Calculated properties

formula  symmetry  method  result
Au$_4$Ni$_2$La$_3$  C2/m  DFT (r2SCAN)  Im ε$_{inter}$ at ħω = 3 eV 8.6; Im ε$_{inter}$ at ħω = 5 eV 6.6
ZnPt$_7$Ca$_2$P$_3$  I$\bar{4}$m2  DFT (r2SCAN)  Im ε$_{inter}$ at ħω = 3 eV 11; Im ε$_{inter}$ at ħω = 5 eV 7.2
La2Pt8B  Amm2  DFT (r2SCAN)  Im ε$_{inter}$ at ħω = 3 eV 15; Im ε$_{inter}$ at ħω = 5 eV 7.6
Ga$_4$Ta$_2$Hf  I4/mmm  DFT (r2SCAN)  Im ε$_{inter}$ at ħω = 3 eV 20; Im ε$_{inter}$ at ħω = 5 eV 13
RbTl4F12  Im-3m  DFT (r2SCAN)  Im ε$_{inter}$ at ħω = 0.5 eV 0.00; Im ε$_{inter}$ at ħω = 0.75 eV 0.02; Im ε$_{inter}$ at ħω = 1 eV 0.07; Im ε$_{inter}$ at ħω = 1.25 eV 0.07; Im ε$_{inter}$ at ħω = 1.5 eV 0.05; Im ε$_{inter}$ at ħω = 2 eV 0.02
AgRhY  P6$_3$/mmc  DFT (r2SCAN)  Im ε$_{inter}$ at ħω = 0.5 eV 44; Im ε$_{inter}$ at ħω = 0.75 eV 34; Im ε$_{inter}$ at ħω = 1 eV 17; Im ε$_{inter}$ at ħω = 1.25 eV 16; Im ε$_{inter}$ at ħω = 1.5 eV 17; Im ε$_{inter}$ at ħω = 2 eV 22
Pd2PtCd  Cmmm  DFT (r2SCAN)  Im ε$_{inter}$ at ħω = 3 eV 9.3; Im ε$_{inter}$ at ħω = 5 eV 5.1
LaRuGa5  P4/mmm  DFT (r2SCAN)  Im ε$_{inter}$ at ħω = 3 eV 16; Im ε$_{inter}$ at ħω = 5 eV 9.6
AuSb  Cm  DFT (r2SCAN)  Im ε$_{inter}$ at ħω = 3 eV 6.9; Im ε$_{inter}$ at ħω = 5 eV 3.2
SnMg$_4$  Imma  DFT (r2SCAN)  Im ε$_{inter}$ at ħω = 3 eV 6.7; Im ε$_{inter}$ at ħω = 5 eV 1.1
GaNi$_2$Y  Pmma  DFT (r2SCAN)  Im ε$_{inter}$ at ħω = 3 eV 12; Im ε$_{inter}$ at ħω = 5 eV 7.5
CuRhZr$_2$  Amm2  DFT (r2SCAN)  Im ε$_{inter}$ at ħω = 3 eV 16; Im ε$_{inter}$ at ħω = 5 eV 9.2
Lu$_3$Ge$_4$  Cmcm  DFT (r2SCAN)  Im ε$_{inter}$ at ħω = 3 eV 19; Im ε$_{inter}$ at ħω = 5 eV 10
C$_8$H$_{24}$Br$_3$N$_4$O$_4$Pd  C2  r2SCAN+rVV10  Im ε$_{inter}$ at ħω = 0.5 eV 0.00; Im ε$_{inter}$ at ħω = 0.75 eV 0.00; Im ε$_{inter}$ at ħω = 1 eV 0.00; Im ε$_{inter}$ at ħω = 1.25 eV 0.01; Im ε$_{inter}$ at ħω = 1.5 eV 0.08; Im ε$_{inter}$ at ħω = 2 eV 0.13
Zn$_5$Ag$_4$Nb  P4/mmm  DFT (r2SCAN)  Im ε$_{inter}$ at ħω = 3 eV 11; Im ε$_{inter}$ at ħω = 5 eV 5.7
Al$_4$AuAg$_3$Ca$_2$  P$\bar{4}$m2  DFT (r2SCAN)  Im ε$_{inter}$ at ħω = 3 eV 5.0; Im ε$_{inter}$ at ħω = 5 eV 4.8
Ga$_4$Pd$_3$Sr$_2$Ge  P$\bar{4}$m2  DFT (r2SCAN)  Im ε$_{inter}$ at ħω = 0.5 eV 77; Im ε$_{inter}$ at ħω = 0.75 eV 53; Im ε$_{inter}$ at ħω = 1 eV 40; Im ε$_{inter}$ at ħω = 1.25 eV 27; Im ε$_{inter}$ at ħω = 1.5 eV 23; Im ε$_{inter}$ at ħω = 2 eV 16
ZnCo$_2$La  R$\bar{3}$m  DFT (r2SCAN)  Im ε$_{inter}$ at ħω = 0.5 eV 72; Im ε$_{inter}$ at ħω = 0.75 eV 34; Im ε$_{inter}$ at ħω = 1 eV 33; Im ε$_{inter}$ at ħω = 1.25 eV 32; Im ε$_{inter}$ at ħω = 1.5 eV 33; Im ε$_{inter}$ at ħω = 2 eV 18
Al$_2$CuNi$_3$  Cmmm  DFT (r2SCAN)  Im ε$_{inter}$ at ħω = 3 eV 10; Im ε$_{inter}$ at ħω = 5 eV 11
BaMgAg2Au  Imm2  DFT (r2SCAN)  Im ε$_{inter}$ at ħω = 3 eV 4.9; Im ε$_{inter}$ at ħω = 5 eV 4.4
V$_4$O$_9$  Pnma  r2SCAN+U  Im ε$_{inter}$ at ħω = 3 eV 1.2; Im ε$_{inter}$ at ħω = 5 eV 6.3
Au$_3$V$_2$  P4/nmm  DFT (r2SCAN)  Im ε$_{inter}$ at ħω = 3 eV 16; Im ε$_{inter}$ at ħω = 5 eV 11
ZrTi2Nb  Pmma  DFT (r2SCAN)  Im ε$_{inter}$ at ħω = 3 eV 18; Im ε$_{inter}$ at ħω = 5 eV 9.7
Cu$_2$RuZr$_3$  P$\bar{3}$m1  DFT (r2SCAN)  Im ε$_{inter}$ at ħω = 0.5 eV 82; Im ε$_{inter}$ at ħω = 0.75 eV 51; Im ε$_{inter}$ at ħω = 1 eV 35; Im ε$_{inter}$ at ħω = 1.25 eV 33; Im ε$_{inter}$ at ħω = 1.5 eV 30; Im ε$_{inter}$ at ħω = 2 eV 17
GaAu$_2$BaGe  I$\bar{4}$m2  DFT (r2SCAN)  Im ε$_{inter}$ at ħω = 3 eV 6.3; Im ε$_{inter}$ at ħω = 5 eV 5.7
LaYZnAl  F-43m  DFT (r2SCAN)  Im ε$_{inter}$ at ħω = 3 eV 13; Im ε$_{inter}$ at ħω = 5 eV 5.4
Sn$_2$AgSbSe$_4$  P2/m  r2SCAN+rVV10  Im ε$_{inter}$ at ħω = 0.5 eV 25; Im ε$_{inter}$ at ħω = 0.75 eV 37; Im ε$_{inter}$ at ħω = 1 eV 43; Im ε$_{inter}$ at ħω = 1.25 eV 43; Im ε$_{inter}$ at ħω = 1.5 eV 43; Im ε$_{inter}$ at ħω = 2 eV 26
InCu$_3$Pd$_{12}$  P4/mmm  DFT (r2SCAN)  Im ε$_{inter}$ at ħω = 3 eV 9.3; Im ε$_{inter}$ at ħω = 5 eV 6.1
Ba$_2$SiN$_2$  Cmce  DFT (r2SCAN)  Im ε$_{inter}$ at ħω = 3 eV 3.4; Im ε$_{inter}$ at ħω = 5 eV 4.3
SrPdSi2  Cmcm  DFT (r2SCAN)  Im ε$_{inter}$ at ħω = 0.5 eV 39; Im ε$_{inter}$ at ħω = 0.75 eV 32; Im ε$_{inter}$ at ħω = 1 eV 22; Im ε$_{inter}$ at ħω = 1.25 eV 14; Im ε$_{inter}$ at ħω = 1.5 eV 11; Im ε$_{inter}$ at ħω = 2 eV 9.0
In$_3$Ni$_4$Y$_2$  Cmce  DFT (r2SCAN)  Im ε$_{inter}$ at ħω = 3 eV 12; Im ε$_{inter}$ at ħω = 5 eV 7.5
Mo12Ga2AlSi  Pmmm  DFT (r2SCAN)  Im ε$_{inter}$ at ħω = 0.5 eV 59; Im ε$_{inter}$ at ħω = 0.75 eV 57; Im ε$_{inter}$ at ħω = 1 eV 46; Im ε$_{inter}$ at ħω = 1.25 eV 43; Im ε$_{inter}$ at ħω = 1.5 eV 39; Im ε$_{inter}$ at ħω = 2 eV 31